First-principles data

formula & space group & functional & magnetic moment [μB/formula unit] \\
\hline
C49 HfGe2 & - & DFT-r2SCAN & 0.00 \\
H6Si2O & P2_1, No. 4 & r2SCAN+D3 & 0.00 \\